DFT results

| formula | space group | case | method | remark | result | experiment |
|---|---|---|---|---|---|---|
| CaYIr | - | (110) film, about 7 Å thick, with Sr for the outermost Ca | PBEsol | - | work function 2.83 eV | - |
| orthorhombic NiGe | - | Ag at infinite dilution | r2SCAN | it replaces Ge; with a chemical potential of -0.23 eV for the replaced atom | heat of solution from its element 1.09 eV | - |
| In<sub>2</sub>Ca<sub>2</sub>Sr<sub>2</sub>N | I4<sub>1</sub>/amd, no. 141 | - | r2SCAN | - | electrons per atom (filled shells, In 5s) 1.5; band centre from the Fermi level (filled shells, In 5s) -5.05 eV; electrons per atom (filled shells, In 5p) 3.0; band centre from the Fermi level (filled shells, In 5p) -1.15 eV; electrons per atom (filled shells, N 2p) 4.9; band centre from the Fermi level (filled shells, N 2p) -1.88 eV | - |
| YbAs | Fm-3m | - | PBE | - | lattice constant a 5.809 Å | a = 5.698 Å (NaCl type) |
| double perovskite TiMgLa<sub>2</sub>O<sub>6</sub>(010) surface | - | terminated by 2 O over La, from the bulk band edges | HSE06 | - | surface electron affinity 2.23 eV | - |
| Cu<sub>3</sub>Ag | P4/nmm, no. 129 | - | r2SCAN | - | volume 13.0 Å³ per atom | - |
| TaSr<sub>3</sub>P<sub>3</sub>O | Pnma, no. 62 | - | r²SCAN+rVV10 | - | rms displacement at 298 K (Sr, a) 0.097 Å; rms displacement at 298 K (Sr, b) 0.097 Å; rms displacement at 298 K (Sr, c) 0.102 Å; rms displacement at 298 K (Ta, a) 0.076 Å; rms displacement at 298 K (Ta, b) 0.079 Å; rms displacement at 298 K (Ta, c) 0.079 Å | - |
| C8H4F3N | P21/c | - | r²SCAN+rVV10 | - | formation energy -0.39 eV per atom | - |